DFT results

Task: estimate the HSE06 result for Mo5O14Cl2 (P21).
Answer: calculated bandgap energy 2.8 eV

Q: What does OFR2 give for AgPd₆PtS₈ (P4̄)?
A: The calculated bandgap energy is 0.0 eV.

Q: What does r2SCAN give for Mn₃Sn₂ (Pnma) (+3.6% shear, axes [100] and [010])?
A: The calculated bandgap energy is 0.0 eV.

Task: estimate the HSE06 result for ZnBeTe₂ (I4̄2d).
Answer: calculated bandgap energy 2.8 eV